| formula | symmetry | functional | result |
|---|---|---|---|
| CuHoPbSe3 | Pnma | r²SCAN | effective mass of holes in the b direction 0.48 mₑ; m*h,a 1.6 mₑ; m*h,∥c 2.2 mₑ |
| BaCaAs2O7 | P-1 | r²SCAN | effective mass of holes in the b direction 4.3 mₑ; effective hole mass along a direction tilted 8° from the normal to the b–c plane 10 mₑ |
| Nd2V2O4(SeO3)4·H2O | C2/c | r²SCAN | effective mass of holes in the b direction 8.0 mₑ; m*h,∥c 8.1 mₑ |
| FeAg2GeSe4 | Pmn2_1 | r²SCAN | m*h,∥c 1.3 mₑ; m*h,a 3.8 mₑ; effective mass of holes in the b direction 23 mₑ |
| Y2GdSbO7 | Cmcm | r²SCAN | m*h,a 0.86 mₑ; effective mass of holes in the b direction 3.2 mₑ; m*h,∥c 3.3 mₑ |
| FrK2Au3Bi2 | R-3m | r²SCAN+rVV10 | hole eff. mass (ab plane) 0.52 mₑ; m*h,∥c 0.21 mₑ |
| zinc dicyanamide | Pnma | r²SCAN+rVV10 | effective mass of holes in the b direction 6.3 mₑ; m*h,a 7.5 mₑ |
| C7H12INO | P-1 | r²SCAN+rVV10 | effective hole mass 9° away from the [110] direction 2.8 mₑ; effective hole mass 20° away from the [1−10] direction 6.0 mₑ; hole eff. mass (5° from ab-plane normal) 25 mₑ |
| PmAsO4 | I41/amd | r²SCAN | hole eff. mass (ab plane) 2.5 mₑ; m*h,∥c 5.6 mₑ |
| AgBaAs | P6_3/mmc | r²SCAN+rVV10 | hole eff. mass (ab plane) 0.14 mₑ; m*h,∥c 0.83 mₑ |
| Ga4MnO8 | C2/m | r²SCAN+U | hole eff. mass (12° from ab-plane normal) 2.9 mₑ; effective mass of holes in the b direction 6.7 mₑ; m* of holes at 12° from the a-axis 22 mₑ |
| V2FeO6 | P2_1/c | r²SCAN+U | effective mass of holes in the b direction 18 mₑ; hole effective mass at 3° from the c axis 24 mₑ |
| Hg2NBr | P63/mmc | r²SCAN+rVV10 | hole eff. mass (ab plane) 0.82 mₑ; m*h,∥c 1.4 mₑ |
| carlinite (thallium(I) sulfide) | - | r²SCAN+rVV10 | hole eff. mass (ab plane) 1.7 mₑ; m*h,∥c 1.4 mₑ |
| Sr4Sb2O9 | P2_1/c | r²SCAN | effective mass of holes in the b direction 15 mₑ |
| C4H20MnN4O18V6 | P-1 | r²SCAN+U+rVV10 | effective hole mass 7° away from the [10−1] direction 5.8 mₑ; effective hole mass 13° away from the [101] direction 42 mₑ |
| PaMg2Cs3S6 | C2/m | r²SCAN+rVV10 | effective mass of holes in the b direction 1.1 mₑ; effective hole mass along a direction tilted 14° from the normal to the b–c plane 1.7 mₑ; hole effective mass at 14° from the c axis 3.2 mₑ |
| SrSe3 | Pc | r²SCAN+rVV10 | m* of holes at 3° from the a-axis 0.19 mₑ; hole eff. mass (3° from ab-plane normal) 1.2 mₑ; effective mass of holes in the b direction 1.3 mₑ |
| CsRb2AlSb2 | Ibam | r²SCAN+rVV10 | m*h,a 0.55 mₑ; m*h,∥c 0.65 mₑ; effective mass of holes in the b direction 7.9 mₑ |
| Y2NBr2Cl | C2/m | r²SCAN+rVV10 | effective mass of holes in the b direction 0.96 mₑ |
| BaZnC2N4 | Pbca | r²SCAN | m*h,∥c 3.8 mₑ; m*h,a 4.9 mₑ; effective mass of holes in the b direction 11 mₑ |
| Np2MgCaO8 | Cmmm | r²SCAN | m*h,a 16 mₑ; m*h,∥c 39 mₑ; effective mass of holes in the b direction 42 mₑ |
| OsAgRbBr6 | C2 | r²SCAN+rVV10 | m*h,a 1.4 mₑ |
| PbVO5P | P-1 | r²SCAN+U | effective mass of holes at 4° to the b-axis 1.5 mₑ; effective hole mass along a direction tilted 12° from the normal to the b–c plane 20 mₑ; effective hole mass 23° away from the [10−1] direction 33 mₑ |
| CsKHgCl4 | P21/m | r²SCAN+rVV10 | effective mass of holes in the b direction 0.55 mₑ; hole eff. mass (7° from ab-plane normal) 48 mₑ |
| V2MgK3F9 | P-3m1 | r²SCAN+U | hole eff. mass (ab plane) 26 mₑ |
| Sb2O5 | Cmmm | r²SCAN | m*h,∥c 0.92 mₑ; m*h,a 4.6 mₑ; effective mass of holes in the b direction 18 mₑ |
| Na3H5S4O16 | P1 | r²SCAN | effective hole mass 14° away from the [110] direction 37 mₑ |
| Cs2SiB4S9 | C2 | r²SCAN+rVV10 | effective hole mass 19° away from the [101] direction 1.7 mₑ; effective mass of holes in the b direction 3.3 mₑ; effective hole mass 4° away from the [10−1] direction 4.5 mₑ |
| Mn2HgCs3Cl9 | R-3m | r²SCAN+U+rVV10 | hole eff. mass (ab plane) 4.0 mₑ; m*h,∥c 11 mₑ |
| BaCaS2O8 | P-3m1 | r²SCAN | hole eff. mass (ab plane) 1.9 mₑ |
| HfLiRbSe3 | P2_1/m | r²SCAN+rVV10 | effective mass of holes in the b direction 0.50 mₑ; hole effective mass along [101] 0.65 mₑ; effective hole mass 4° away from the [10−1] direction 14 mₑ |